Computed values

Task: estimate the DFT-r2SCAN result for orthorhombic Ge₃Mn₂PtSc₃ [Amm2].
Answer: fractional change in magnetic moment per fractional change in volume 0.69 and bulk modulus B 107 GPa

Q: What does Tersoff (force field) give for B3 OZn (-2.4% strain along [110], no Poisson relaxation)?
A: The softest optical mode frequency at q = 0 (negative if unstable) is 663.5 cm⁻¹.